First-principles data

According to DFT-r2SCAN, tetragonal CoFe<sub>2</sub>Pt (space group I4/mmm) has a magnetic moment per formula unit of 7.88 μB.

At the DFT-r2SCAN level, orthorhombic Ge<sub>2</sub>Sb<sub>2</sub>Y<sub>5</sub> (space group Cmce) (remark: the magnetic order is undecided) shows a magnetic moment per formula unit of 0.00 μB.

According to GAM, GdOH (space group R-3m) (remark: other calculations of this phase find no net moment) has a magnetic moment per formula unit of 7.00 μB.

At the DFT-r2SCAN level, tetragonal Cu<sub>3</sub>Mg<sub>5</sub>Sb<sub>5</sub> (space group I-4m2) shows a magnetic moment per formula unit of 0.00 μB.

According to DFT-r2SCAN, IrB (space group P63/mmc) has a magnetic moment per formula unit of 0.00 μB.

According to DFT-r2SCAN, Na9W2N7 (space group R3) has a magnetic moment per formula unit of 0.00 μB.

According to DFT-r2SCAN, cubic AlNi<sub>6</sub>Sn (space group Fm-3m) has a magnetic moment per formula unit of 1.19 μB.

According to SCAN, monoclinic Mn<sub>3</sub>Sb<sub>4</sub>W (space group P2/m) (remark: another spin order may be lower) has a magnetic moment per formula unit of 9.39 μB.